{"formula": "BaSrMg2Sn2", "sg": "P-3m1", "xc": "DFT-r2SCAN", "intensity reflection coefficient at 450 nm [%]": 45, "intensity reflection coefficient at 550 nm [%]": 56, "intensity reflection coefficient at 633 nm [%]": 51, "intensity reflection coefficient at 650 nm [%]": 51}
{"formula": "GaIr2Mg8", "sg": "No. 12", "xc": "DFT-r2SCAN", "intensity reflection coefficient at 450 nm [%]": 63, "intensity reflection coefficient at 550 nm [%]": 65, "intensity reflection coefficient at 633 nm [%]": 66, "intensity reflection coefficient at 650 nm [%]": 66}
{"formula": "V6NiRu", "sg": "Pm-3", "xc": "DFT-r2SCAN", "intensity reflection coefficient at 450 nm [%]": 62, "intensity reflection coefficient at 550 nm [%]": 64, "intensity reflection coefficient at 633 nm [%]": 68, "intensity reflection coefficient at 650 nm [%]": 68}
{"formula": "AgLaSb", "sg": "No. 194", "xc": "r2SCAN+rVV10", "intensity reflection coefficient at 450 nm [%]": 43, "intensity reflection coefficient at 550 nm [%]": 47, "intensity reflection coefficient at 633 nm [%]": 49, "intensity reflection coefficient at 650 nm [%]": 49}